| formula | symmetry | method | volume of the conventional unit cell (Z = 1) [Å³] |
|---|---|---|---|
| bismuth iron aluminum oxide (Bi2FeAlO6) | P4/mmm | SevenNet-0 (machine-learned potential) | 116.4 |